{"formula": "Na2Pt", "sg": "Fm-3m", "xc": "MACE-MPA-0+D3(BJ) (machine-learned potential)", "formation energy per atom [eV atom⁻¹]": 0.2}
{"formula": "K3Ni2F7", "sg": "I4/mmm", "case": "Se replacing F (Se(F)) (site 3 of 3), 1 in 14", "xc": "DFT-PBEsol", "remark": "not the ground state", "M_tot per cell [μB]": 7, "largest local magnetic moment (spin contribution) [μB]": 1.655}